{"compound": "CaTi4(PO4)6", "space_group": "R-3", "system": "at 300 K", "method": "r²SCAN", "50% quantile of the κ_L-weighted phonon frequency distribution [cm⁻¹]": 86}
{"compound": "wolframite-type gallium orthoniobate", "system": "absolute temperature 300 K", "method": "r²SCAN", "50% quantile of the κ_L-weighted phonon frequency distribution [cm⁻¹]": 85, "90% quantile of the κ_L-weighted phonon frequency distribution [cm⁻¹]": 281}
{"compound": "CuAs2O4", "space_group": "P42/mbc", "system": "at 300 K", "method": "r²SCAN", "50% quantile of the κ_L-weighted phonon frequency distribution [cm⁻¹]": 153, "90% quantile of the κ_L-weighted phonon frequency distribution [cm⁻¹]": 445}
{"compound": "thorium tritelluride", "space_group": "P2₁/m, monoclinic", "system": "absolute temperature 600 K", "method": "r²SCAN+rVV10", "50% quantile of the κ_L-weighted phonon frequency distribution [cm⁻¹]": 27, "90% quantile of the κ_L-weighted phonon frequency distribution [cm⁻¹]": 68}
{"compound": "F6 In1 Pd1", "space_group": "P1̄, triclinic", "system": "absolute temperature 300 K", "method": "r²SCAN", "50% quantile of the κ_L-weighted phonon frequency distribution [cm⁻¹]": 56, "90% quantile of the κ_L-weighted phonon frequency distribution [cm⁻¹]": 131}
{"compound": "tetradymite (Bi₁₄Te₁₃S₈)", "space_group": "R3̄, rhombohedral", "system": "absolute temperature 300 K", "method": "r²SCAN+rVV10", "50% quantile of the κ_L-weighted phonon frequency distribution [cm⁻¹]": 21, "90% quantile of the κ_L-weighted phonon frequency distribution [cm⁻¹]": 35}
{"compound": "wurtzite-derived cadmium germanium nitride", "system": "absolute temperature 600 K", "method": "r²SCAN", "50% quantile of the κ_L-weighted phonon frequency distribution [cm⁻¹]": 50, "90% quantile of the κ_L-weighted phonon frequency distribution [cm⁻¹]": 108}
{"compound": "α-SrSiO3", "space_group": "C2/c", "system": "at 600 K", "method": "r²SCAN", "50% quantile of the κ_L-weighted phonon frequency distribution [cm⁻¹]": 58, "90% quantile of the κ_L-weighted phonon frequency distribution [cm⁻¹]": 210}
{"compound": "BaNd2ZnO5", "space_group": "I4/mcm", "system": "at 300 K", "method": "r²SCAN", "50% quantile of the κ_L-weighted phonon frequency distribution [cm⁻¹]": 55, "90% quantile of the κ_L-weighted phonon frequency distribution [cm⁻¹]": 209}
{"compound": "F1 O4 P1 W1", "space_group": "C2/c, monoclinic", "system": "absolute temperature 600 K", "method": "r²SCAN+U", "50% quantile of the κ_L-weighted phonon frequency distribution [cm⁻¹]": 61, "90% quantile of the κ_L-weighted phonon frequency distribution [cm⁻¹]": 306}
{"compound": "baria", "space_group": "P6₃/mmc, hexagonal", "system": "absolute temperature 300 K", "method": "r²SCAN+rVV10", "50% quantile of the κ_L-weighted phonon frequency distribution [cm⁻¹]": 44, "90% quantile of the κ_L-weighted phonon frequency distribution [cm⁻¹]": 117}
{"compound": "Mg1 Ni2 O3", "space_group": "P3̄m1, trigonal", "system": "absolute temperature 300 K", "method": "r²SCAN+U", "50% quantile of the κ_L-weighted phonon frequency distribution [cm⁻¹]": 108, "90% quantile of the κ_L-weighted phonon frequency distribution [cm⁻¹]": 306}